UAlBa2S6 (Fm-3m) | HSE06 | calculated Eg^dir: 1.89 eV